Computed values

neptunium trifluoride (NpF<sub>3</sub>) in P6<sub>3</sub>/mmc, No. 194 was studied in r²SCAN+U, where its NN Np–F separation equals 2.39 Å. Within r2SCAN, wurtzite lithium bromide in P6<sub>3</sub>mc, No. 186 is found to have a max. polar LO freq. of 381 cm⁻¹. Experiment gives LiBr (NaCl type, Fm-3m) a zone-centre LO phonon of 325 cm⁻¹ (infrared reflectivity oscillator fit). Within HSE06 + spin-orbit coupling, electrons in Ba<sub>6</sub>OSe<sub>3</sub>S<sub>2</sub> in C2/m, No. 12 is found to have a Seebeck coefficient S at T = 900 K and doping concentration 1e+18 cm⁻³ of -639 μV K⁻¹, a Seebeck coefficient S at T = 900 K and doping concentration 1e+19 cm⁻³ of -442 μV K⁻¹, a Seebeck coefficient S at T = 900 K and doping concentration 1e+20 cm⁻³ of -250 μV K⁻¹ and a Seebeck coefficient S at T = 900 K and doping concentration 1e+21 cm⁻³ of -89 μV K⁻¹. Within r2SCAN, ε-bismuth(III) oxide (+1.5% biaxial strain in the (100) plane) is found to have a lowest zone-center optical phonon frequency (negative if imaginary) of 31.13 cm⁻¹, an average high-frequency dielectric constant of 5.096 and a mean long-wavelength refractive index of 2.257. As measured, unstrained Bi2O3 (P21/c) has a refractive index of 2.45 (at 589 nm). CePd6O8 in Cmmm was studied in HSE06, where its computed smallest direct band-gap energy E<sub>g</sub>,dir equals 0.68 eV. Within HSE06, electrons in Tm<sub>2</sub>O<sub>2</sub>(CN<sub>2</sub>) in P-3m1, No. 164 is found to have a maximum S²σ/τ at room temperature of 3.7 ×10¹⁰ W/(m K² s), a maximum S²σ/τ at 600 K of 10 ×10¹⁰ W/(m K² s) and a maximum S²σ/τ at 900 K of 18 ×10¹⁰ W/(m K² s). NiAg<sub>3</sub>Al<sub>6</sub> in Pnnm, No. 58 was studied in r2SCAN, where its density of states at the Fermi level equals 0.23 per eV per atom. RbBS<sub>3</sub> in P2<sub>1</sub>/c, No. 14 was studied in r2SCAN, where its energy separation between the two highest valence bands equals 0.06 eV. Within PET-MAD-S 1.6 (machine-learned potential), Zr3Rh2Cu in P4/mmm is found to have a maximum zone-centre vibrational frequency of the computational cell of 193.5 cm⁻¹. LaCu<sub>2</sub>(0001) (P6/mmm) covered by V<sub>3</sub>Si(111) (Pm-3n) was studied in r²SCAN+rVV10, where its work of interfacial separation equals 3.63 J/m², its d<sub>min</sub> (film–substrate) equals 2.36 Å and its work function difference (film minus the substrate) equals -0.436 eV. Y<sub>4</sub>ZnN<sub>3</sub> in P6<sub>3</sub>/mmc, No. 194 was studied in r2SCAN, where its second-order elastic constant C<sub>11</sub> equals 233 GPa, its second-order elastic constant C<sub>12</sub> equals 71.7 GPa, its second-order elastic constant C<sub>13</sub> equals 54.0 GPa, its second-order elastic constant C<sub>33</sub> equals 177 GPa and its second-order elastic constant C<sub>44</sub> equals 51.3 GPa. Within r2SCAN, X2-Sc2SiO5 in C2/c (at 300 K) is found to have a phonon frequency below which 50% of the heat is carried of 75 cm⁻¹ and a phonon frequency below which 90% of the heat is carried of 269 cm⁻¹. Within r2SCAN, Sr<sub>8</sub>Mg in I4/mmm, No. 139 is found to have a reflectance at 450 nm of 57 %, a reflectance at 550 nm of 71 %, a reflectance at 633 nm of 71 % and a reflectance at 650 nm of 71 %. Within r²SCAN+rVV10, Ni<sub>3</sub>N(11-21) (P6<sub>3</sub>22) covered by NdZn(110) (Pm-3m) is found to have a work of interfacial separation of 3.30 J/m² and a d<sub>min</sub> (film–substrate) of 2.22 Å. Within r2SCAN, Mg<sub>3</sub>Nb<sub>6</sub>O<sub>11</sub> in P-3m1, No. 164 is found to have a B/G of 2.07, a longitudinal sound velocity of 7.57 km/s, a transverse speed of sound of 4.10 km/s, an average elastic wave velocity v<sub>m</sub> of 4.58 km/s, a Debye temperature of 598 K and a lower limit of lattice thermal conductivity of 1.7 W/(m K). C<sub>2</sub>H<sub>6</sub>MnO<sub>6</sub>P<sub>2</sub> in P-1, No. 2 was studied in r²SCAN+rVV10, where its energy above hull (E<sub>hull</sub>) equals 34 meV/atom, its atomisation energy per atom equals 4.68 eV per atom and its mass per unit volume equals 2.52 g cm⁻³. Within r²SCAN+U, Mg<sub>14</sub>ZnVO<sub>16</sub> in Pmmm, No. 47 is found to have a band gap pressure coefficient of 36.6 meV/GPa, a computed volumetric deformation potential of the energy gap of -6.20 eV, a log-log slope of magnetic moment versus volume of 0.08 and a bulk modulus of 170 GPa. Ce<sub>2</sub>CuRh<sub>5</sub>B<sub>2</sub> in I4/mmm, No. 139 was studied in r2SCAN, where its total magnetic moment per atom equals 0.06 Bohr magnetons per atom. Within r2SCAN, τ-Ta<sub>2</sub>Co<sub>21</sub>B<sub>6</sub> is found to have a NN Co–B separation of 2.06 Å, a d<sub>NN</sub>(Co–Co) of 2.32 Å and a NN Ta–Co separation of 2.42 Å. The (11-20) surface of VW3CN3 in P3m1 (4.3 Å film) was studied in PBEsol, where its N(E) within ~0.2 eV of E<sub>F</sub> equals 0.851 states/eV per atom. Within r2SCAN, Hf2NiSi3 in Fmmm is found to have a L* value of 76, an a* of 0.00, a b* (CIELAB color) of -1 and a metric chroma C*<sub>ab</sub> of 1. Within r2SCAN, SrCdAlF<sub>7</sub> in P4mm, No. 99 is found to have a total magnetic moment per atom of 0.00 Bohr magnetons per atom. VWSe<sub>2</sub>Te<sub>2</sub> in P-6m2, No. 187 was studied in r²SCAN+rVV10+SOC, where its computed band-gap energy equals 0.00 eV. Within r²SCAN+rVV10 with HSE06 band edges, WSSe on MoSSe (remark: this method failed a lab check: barrier for holes) is found to have a valence band offset ΔE<sub>v</sub> (positive if lower in the top layer) of -0.355 eV. W3MoSe4S4 in P-6m2 was studied in r²SCAN+rVV10, where its occupation n_5d per W atom equals 4.9, its occupied W 5d band centre relative to the VBM equals -3.71 eV, its occupation n_4d per Mo atom equals 5.3, its occupied Mo 4d band centre relative to the VBM equals -2.97 eV, its occupation n_4p per Se atom equals 4.2 and its occupied Se 4p band centre relative to the VBM equals -3.55 eV. AgHgSbSe<sub>2</sub> in P2<sub>1</sub>/m, No. 11 (start: HSE06) was studied in GW (G0W0 from HSE06), where its computed band-gap energy equals 0.72 eV. Sc3US6 in #11 was studied in r2SCAN, where its b-axis hole mass m<sub>h</sub>,b equals 2.9 m_0, its hole eff. mass (10° from ab-plane normal) equals 3.6 m_0 and its hole effective mass at 10° from the a axis equals 8.5 m_0. Zn<sub>3</sub>MnS<sub>4</sub> in P-43m, No. 215 was studied in r²SCAN shifted to the HSE06 gap, where its lowest photon energy with direct absorption coefficient α<sub>dir</sub> ≥ 10 μm⁻¹ equals 4.09 eV, its direct optical absorption coefficient α at λ = 589 nm equals 0.00 per μm and its photovoltaic efficiency limit of a 0.5 μm film from direct optical transitions equals 2.4 %. Within r2SCAN, Sr<sub>3</sub>Cu<sub>2</sub>Fe<sub>2</sub>O<sub>5</sub>Se<sub>2</sub>(001) in I4/mmm, No. 139 (terminated by half a layer of Cu, with Se beneath, from the bulk band edges) is found to have a surface EA of 4.31 eV. TlCuCoCl<sub>6</sub> in P1, No. 1 was studied in r²SCAN+U+rVV10, where its total magnetic moment per atom equals 0.00 Bohr magnetons per atom. Within r2SCAN, CsRbHfO3 in #15 is found to have an energy above hull (E<sub>hull</sub>) of 19 meV/atom, an atomisation energy per atom of 5.40 eV per atom, a mass per unit volume of 5.80 g cm⁻³ and a spin-orbit-corrected formation energy per atom of -2.683 eV per atom. Within r²SCAN+U, MgMn<sub>2</sub>V<sub>2</sub>O<sub>8</sub> in Amm2, No. 38 (at 300 K) is found to have a lattice thermal conductivity along the a axis within a single 100 nm grain of 2.3 W/(m K), a lattice thermal conductivity along the b axis within a single 100 nm grain of 3.0 W/(m K) and a grain-interior phonon thermal conductivity parallel to c at 100 nm grain size of 2.3 W/(m K).